Calculated properties

Calculations on Ca2AlTaO6 (R-3) with DFT-HSE06 yield a calculated band gap of 5.82 eV. Calculations on Ba₂ThS₆ (No. 137) with an independent-particle absorption spectrum (r2SCAN+rVV10, shifted to HSE06's gap) yield a birefringence at 589 nm of 0.122, a refractive index at 589 nm of 2.44 and a calculated height of the onset of absorption above the band gap of 0.37 eV. With DFT-r2SCAN, we obtain for Ni₃Se₂S₄ (No. 14) a formation energy of -0.30 eV per atom. Calculations on half-Heusler ThNiSn with DFT-PBE yield a density of 9.52 g/cm³ and a cohesive energy of 5.43 eV/atom. Calculations on W₆Mo (No. 69) (ε_biax = +1% in the (010) plane) with DFT-r2SCAN yield a volume of 15.9 Å³ per atom. With revPBE, we obtain for Nb₂AlC MAX phase (at p = 4 GPa) a density of states within about 0.2 eV of the Fermi level of 0.381 states/eV per atom. Calculations on NaAgBi₂O₄ (No. 5) with DFT-r2SCAN yield a density of 8.07 g/cm³, an energy above competing phases of 62 meV/atom and a cohesive energy of 3.61 eV/atom. Calculations on Nd₆O₈(O₂) (No. 12) with DFT-HSE06 (remark: 4f levels left out) yield a calculated band gap of 5.35 eV. Calculations on KNaH2 (I41/amd) with DFT-HSE06 yield a calculated band gap of 4.29 eV. Calculations on rock-salt BaTe (No. 225) (uniaxially strained by +0.75% along [001]) with DFT-PBEsol yield a lowest optical phonon at the zone centre (negative if imaginary) of 89.61 cm⁻¹, a mean lattice thermal conductivity at 300 K of 7.511 W/(m K), a lattice thermal conductivity across the c axis at 300 K of 7.840 W/(m K), a lattice thermal conductivity along the c axis at 300 K of 6.852 W/(m K) and a mean lattice thermal conductivity at 300 K with a single isotope of each element of 7.714 W/(m K). Calculations on MnNiGe (P4/nmm) with r2SCAN+rVV10 yield a volume of 13.2 Å³ per atom. With DFT-HSE06, we obtain for Sn₂CO₆ (No. 21) a calculated band gap of 3.28 eV. With DFT-PBEsol, we obtain for Mg₅ZnO₆ (No. 65) (at p = 7.5 GPa) a static dielectric constant of 10.2. Calculations on cubic BN (under biaxial strain of -4.5% in the (001) plane, other dimensions fixed) with DFT-PBEsol yield a mean distance to the nearest neighbour of 1.516 Å, a shortest distance from B to its first shell of neighbours of 1.516 Å and a longest distance from B to its first shell of neighbours of 1.516 Å. Calculations on VRhPd₂ (No. 123) with DFT-r2SCAN yield a largest atomic moment of 1.38 μB, a magnetisation of 0.00 T and a size of the spin polarisation at Fermi level of 0.0 %. With PBEsol+DMFT at 600 K, we obtain for Mn₇O₈ (No. 225) (double counting: following, kelvin: 600) a magnetic ions' share of the states at the poorer edge of the gap by DMFT, taken as 0 if there is no gap or a wide band sets it of 6 %.